With PET-OMat-S+D3(BJ) (machine-learned potential), we obtain for MoSeTe (R3m) a cell volume V (hexagonal axes) of 196.4 Å³, a number of atoms in the cell of 9 and a volume per atom of 21.82 Å³.